| Compound | Space group | Method | Mean atomic volume [Å3/atom] |
|---|---|---|---|
| CCdTi3 | No. 221 | PET-OMat-S (machine-learned potential) | 15.3 |